RuAl₃ (space group P6₃/mmc, no. 194) | PBEsol | unit cell volume: 121.4 Å³ | number of formula units Z: 2 | volume per atom: 15.18 Å³
hexagonal close-packed Ti | SevenNet-l3i5 (machine-learned potential) | unit cell volume: 34.73 Å³ | number of atoms in the cell: 2
CoAl (space group R-3m) | EAM (force field) (remark: doubtful: it relaxed to a cell whose proportions differ from the given one's by over 8%) | unit cell volume (hexagonal axes, 12 atoms): 163.7 Å³ | volume per atom: 13.64 Å³
PbCdSn₂Te₄ (space group P2/m, no. 10) | HSE06 | unit cell volume (Z = 1): 253.2 Å³
Ba3CaTe4 (space group Cmmm) | r2SCAN | unit cell volume: 658.7 Å³ | number of formula units Z: 2
NaThIr (space group Cmcm, no. 63) | r²SCAN+rVV10 | unit cell volume (12 atoms): 334.1 Å³ | volume per atom: 27.84 Å³
La4Pd2Zn2BC (space group I4/mmm) | HSE06 | unit cell volume: 468.0 Å³ | number of atoms in the cell: 20
In₃P₂As (space group Imm2, no. 44) | PET-OMat-S (machine-learned potential) | unit cell volume (12 atoms): 329.6 Å³ | volume per atom: 27.47 Å³
HfZrS₂Se₂ (space group Cm, no. 8) | rVV10 | unit cell volume (24 atoms): 586.8 Å³ | volume per atom: 24.45 Å³
CaClI (space group C2/m) | r²SCAN+D3(BJ) | unit cell volume: 412.4 Å³ | number of formula units Z: 4 | volume per atom: 34.37 Å³
Ce₄RuAt₅ (space group C2/m, no. 12) | r²SCAN+rVV10 | unit cell volume: 777.8 Å³ | number of atoms in the cell: 20
TaMoPd₄ (space group Pmmm, no. 47) | r2SCAN | unit cell volume (6 atoms): 90.96 Å³
Zr₆TeSSe₁₀ (space group P1, no. 1) | rev-vdW-DF2 | unit cell volume (Z = 1): 458.7 Å³ | volume per atom: 25.48 Å³
U2RhCd8 (space group P4/mmm) | PET-OMat-S (machine-learned potential) | unit cell volume (11 atoms): 261.6 Å³
rock-salt MgO | r2SCAN | unit cell volume: 74.32 Å³ | number of formula units Z: 4 | volume per atom: 9.290 Å³
Mg₄PtZnGe₂ (space group P6̄m2, no. 187) | HSE06 | unit cell volume: 148.0 Å³ | number of formula units Z: 1
MgZr3Ir2NiGa2 (space group Amm2) | HSE03+SOC | unit cell volume: 307.3 Å³ | number of atoms in the cell: 18 | volume per atom: 17.07 Å³
Ti7Ni6 (space group R-3m) | r2SCAN | unit cell volume (hexagonal axes, 39 atoms): 524.8 Å³
SnSi2O6 (space group C2) | rigid-ion Morse (force field) | unit cell volume: 266.8 Å³ | number of formula units Z: 2 | volume per atom: 14.82 Å³
ZnSn₃O₄ (space group P4mm, no. 99) | rev-vdW-DF2 | unit cell volume: 141.5 Å³ | number of atoms in the cell: 8
alpha-Sr₃(PO₄)₂ (space group R3̄m, no. 166) | PBE | unit cell volume (hexagonal axes, 39 atoms): 516.4 Å³ | volume per atom: 13.24 Å³
WCl₄ (space group C2/m, no. 12) | LDA | unit cell volume: 401.5 Å³ | number of atoms in the cell: 20
Ti2ON2 (space group C2/c) | r2SCAN | unit cell volume: 207.2 Å³ | number of atoms in the cell: 20
LaPdAl (space group P-62m) | r2SCAN | unit cell volume (9 atoms): 198.4 Å³ | volume per atom: 22.04 Å³
LaSF (space group R3̄m, no. 166) | PBEsol | unit cell volume (hexagonal axes, Z = 6): 406.4 Å³ | volume per atom: 22.58 Å³
Sc2Zr (space group P63/mmc) | r2SCAN | unit cell volume: 146.2 Å³ | number of atoms in the cell: 6
RhPtGe (space group Pnma, no. 62) | r2SCAN | unit cell volume (Z = 4): 175.8 Å³
Sr4In2N (space group I41/amd) | MACE-MPA-0 (machine-learned potential) | unit cell volume: 841.9 Å³ | number of atoms in the cell: 28
InGaN₂ (space group P4̄m2, no. 115) | SevenNet-0 (machine-learned potential) | unit cell volume: 55.34 Å³ | number of atoms in the cell: 4 | volume per atom: 13.84 Å³
TiNb₃ (space group Fm3̄m, no. 225) | vdW-DF-cx | unit cell volume (Z = 4): 277.5 Å³
In₃GaP₄ (space group P4̄3m, no. 215) | MACE-MPA-0 (machine-learned potential) | unit cell volume: 201.6 Å³ | number of formula units Z: 1
NbCo₃ (space group I4/mmm, no. 139) | LDA | unit cell volume: 90.81 Å³ | number of formula units Z: 2 | volume per atom: 11.35 Å³